Q: What does PBE0+SOC give for tetragonal In2LiAgSe4 [I-4]?
A: The unit cell volume (16 atoms) is 435.9 Å³.